DFT results

* orthorhombic MgRuGe (Pnma): DFT (r2SCAN) principal component of the electric field gradient at the magnesium site -0.89 ×10²¹ V/m², η of the EFG at Mg 0.37, absolute value of the nuclear quadrupole coupling constant of magnesium 4.28 MHz, highest pure quadrupole resonance frequency of magnesium 1.25 MHz, principal component of the electric field gradient at the ruthenium site -7.73 ×10²¹ V/m², η of the EFG at Ru 0.25
* NaLiNbBr6 (P-31c): r2SCAN+rVV10 principal component of the electric field gradient at the sodium site -0.177 ×10²¹ V/m², η of the EFG at Na 0.65, absolute value of the nuclear quadrupole coupling constant of sodium 0.445 MHz, highest pure quadrupole resonance frequency of sodium 0.238 MHz, principal component of the electric field gradient at the lithium site -0.011 ×10²¹ V/m², η of the EFG at Li 0.96
* orthorhombic Tm3Ru2Ge3 (Cmcm): DFT (r2SCAN) principal component of the electric field gradient at the ruthenium site -6.08 ×10²¹ V/m², η of the EFG at Ru 0.55, absolute value of the nuclear quadrupole coupling constant of ruthenium 67.6 MHz, highest pure quadrupole resonance frequency of ruthenium 19.3 MHz
* AgMgScF6 (P-31c): DFT (r2SCAN) principal component of the electric field gradient at the scandium site 2.33 ×10²¹ V/m², η of the EFG at Sc 0.00, absolute value of the nuclear quadrupole coupling constant of scandium 12.4 MHz, highest pure quadrupole resonance frequency of scandium 2.66 MHz, principal component of the electric field gradient at the fluorine site -3.33 ×10²¹ V/m², η of the EFG at F 0.19
* hexagonal ordered ScSe0.25S0.75 (P6_3/mmc): DFT (r2SCAN) principal component of the electric field gradient at the selenium site 4.33 ×10²¹ V/m², η of the EFG at Se 0.00
* monoclinic CaFeF5 (C2/c): r2SCAN+U principal component of the electric field gradient at the calcium site -2.41 ×10²¹ V/m², η of the EFG at Ca 0.58, absolute value of the nuclear quadrupole coupling constant of calcium 2.38 MHz, highest pure quadrupole resonance frequency of calcium 0.492 MHz, principal component of the electric field gradient at the iron site 5.97 ×10²¹ V/m², η of the EFG at Fe 0.97
* rhombohedral YV6Sn4 (R-3m): DFT (r2SCAN) principal component of the electric field gradient at the yttrium site -4.18 ×10²¹ V/m², η of the EFG at Y 0.02, principal component of the electric field gradient at the vanadium site -4.55 ×10²¹ V/m², η of the EFG at V 0.52, absolute value of the nuclear quadrupole coupling constant of vanadium 5.72 MHz, highest pure quadrupole resonance frequency of vanadium 1.19 MHz
* YBi2O4Br (P4/mmm): DFT (r2SCAN) principal component of the electric field gradient at the yttrium site -2.01 ×10²¹ V/m², η of the EFG at Y 0.00, principal component of the electric field gradient at the bismuth site -23.3 ×10²¹ V/m², η of the EFG at Bi 0.00, absolute value of the nuclear quadrupole coupling constant of bismuth 238 MHz, highest pure quadrupole resonance frequency of bismuth 39.7 MHz
* AgZnCl3 (C2/c): r2SCAN+rVV10 principal component of the electric field gradient at the zinc site -2.92 ×10²¹ V/m², η of the EFG at Zn 0.75, absolute value of the nuclear quadrupole coupling constant of zinc 8.60 MHz, highest pure quadrupole resonance frequency of zinc 2.37 MHz
* NaAg3Cl6 (Cmmm): r2SCAN+rVV10 principal component of the electric field gradient at the sodium site 0.72 ×10²¹ V/m², η of the EFG at Na 0.68, absolute value of the nuclear quadrupole coupling constant of sodium 1.82 MHz, highest pure quadrupole resonance frequency of sodium 0.978 MHz
* hexagonal Zr2ZnN (P6_3/mmc): DFT (r2SCAN) principal component of the electric field gradient at the zirconium site 4.22 ×10²¹ V/m², η of the EFG at Zr 0.00, absolute value of the nuclear quadrupole coupling constant of zirconium 18.0 MHz, highest pure quadrupole resonance frequency of zirconium 5.39 MHz, principal component of the electric field gradient at the zinc site -11.7 ×10²¹ V/m², η of the EFG at Zn 0.00
* tetragonal ScFeCoSi2 (I-4m2): DFT (r2SCAN) principal component of the electric field gradient at the cobalt site 0.39 ×10²¹ V/m², η of the EFG at Co 0.00, absolute value of the nuclear quadrupole coupling constant of cobalt 3.95 MHz, highest pure quadrupole resonance frequency of cobalt 0.847 MHz, principal component of the electric field gradient at the silicon site 1.73 ×10²¹ V/m², η of the EFG at Si 0.59